Computed values

With DFT (r2SCAN), we obtain for PdSnSe [P213] an absorption cross section per unit volume of a small sphere in water from 400 to 700 nm of 12 μm²/μm³ and an absorption cross section per unit volume of a small sphere in water from 700 to 1350 nm of 3.9 μm²/μm³.

Calculations on tetragonal Ag1 Al4 Ba2 Ge3 [P-4m2, No. 115] with DFT (r2SCAN) yield an absorption cross section per unit volume of a small sphere in water from 400 to 700 nm of 13 μm²/μm³ and an absorption cross section per unit volume of a small sphere in water from 700 to 1350 nm of 5.2 μm²/μm³.

Calculations on monoclinic Ca1 Mg3 Sn2 [C2/m, No. 12] with DFT (r2SCAN) yield an absorption cross section per unit volume of a small sphere in water from 400 to 700 nm of 10 μm²/μm³ and an absorption cross section per unit volume of a small sphere in water from 700 to 1350 nm of 3.2 μm²/μm³.

Calculations on rhombohedral Ga4 Ni1 Ru2 Sc1 [R-3m, No. 166] with DFT (r2SCAN) yield an absorption cross section per unit volume of a small sphere in water from 400 to 700 nm of 16 μm²/μm³ and an absorption cross section per unit volume of a small sphere in water from 700 to 1350 nm of 4.5 μm²/μm³.

With DFT (r2SCAN), we obtain for monoclinic As1 Ni1 Zr2 [P21/m, No. 11] an absorption cross section per unit volume of a small sphere in water from 400 to 700 nm of 14 μm²/μm³ and an absorption cross section per unit volume of a small sphere in water from 700 to 1350 nm of 6.7 μm²/μm³.

With r²SCAN+rVV10, we obtain for monoclinic Cu1 Se6 Te2 Tl3 [C2/m, No. 12] an absorption cross section per unit volume of a small sphere in water from 400 to 700 nm of 12 μm²/μm³ and an absorption cross section per unit volume of a small sphere in water from 700 to 1350 nm of 2.8 μm²/μm³.

With r²SCAN+rVV10, we obtain for BaSnAsO [P63mc] an absorption cross section per unit volume of a small sphere in water from 400 to 700 nm of 12 μm²/μm³ and an absorption cross section per unit volume of a small sphere in water from 700 to 1350 nm of 12 μm²/μm³.

Calculations on orthorhombic Pt2 Rh2 Zr7 [Imm2, No. 44] with DFT (r2SCAN) yield an absorption cross section per unit volume of a small sphere in water from 400 to 700 nm of 16 μm²/μm³ and an absorption cross section per unit volume of a small sphere in water from 700 to 1350 nm of 4.5 μm²/μm³.

With DFT (r2SCAN), we obtain for orthorhombic ordered Mg0.75Zn0.25 [Cmcm, No. 63] an absorption cross section per unit volume of a small sphere in water from 400 to 700 nm of 5.3 μm²/μm³ and an absorption cross section per unit volume of a small sphere in water from 700 to 1350 nm of 1.6 μm²/μm³.

Calculations on orthorhombic In5 Ir2 Y1 [Immm, No. 71] with DFT (r2SCAN) yield an absorption cross section per unit volume of a small sphere in water from 400 to 700 nm of 14 μm²/μm³ and an absorption cross section per unit volume of a small sphere in water from 700 to 1350 nm of 6.1 μm²/μm³.

With DFT (r2SCAN), we obtain for orthorhombic Ta1 W1 [Cmme, No. 67] an absorption cross section per unit volume of a small sphere in water from 400 to 700 nm of 13 μm²/μm³ and an absorption cross section per unit volume of a small sphere in water from 700 to 1350 nm of 4.9 μm²/μm³.

Calculations on tetragonal Ni2 Zn3 [P4/mmm, No. 123] with DFT (r2SCAN) yield an absorption cross section per unit volume of a small sphere in water from 400 to 700 nm of 23 μm²/μm³ and an absorption cross section per unit volume of a small sphere in water from 700 to 1350 nm of 4.6 μm²/μm³.